DFT results

non-crystalline HfO2-ZrO2-TiO2-Al2O3 (molar ratio 33.7:28.1:25.8:12.4); r2SCAN+rVV10 (remark: a learned potential made the glass); vibrational entropy at room temperature: 2.13 k_B per atom; vibrational zero-point energy: 74.5 meV per atom